Calculated properties

| compound | space group | case | method | result |
|---|---|---|---|---|
| MgCdS2 | Pna2_1 | - | r2SCAN+rVV10 | ρ_calc 3.52 g/cm^3; formation energy with respect to competing phases 24 meV atom⁻¹; cohesive energy 3.53 eV per atom |
| Sb16Se21S3 | P-1 | - | r2SCAN+rVV10 | ΔE_hull 2 meV atom⁻¹; cohesive energy 3.06 eV per atom; ρ_calc 5.58 g/cm^3; formation energy with SOC -0.282 eV per atom |
| InGaO3 | Cmc21 | +0.75% uniaxial strain along [100] | MACE-MPA-0+D3(BJ) (machine-learned potential) | lowest zone-center optical phonon frequency (negative if imaginary) 70.61 cm⁻¹ |
| Heusler Co2TiAl | Fm-3m | - | PBEsol+DMFT at 600 K with a fixed double counting | relative DMFT spectral weight of the magnetic ions at the poorer gap edge (taken as 0 for no gap or a gap set by a wide band) 0.00 % |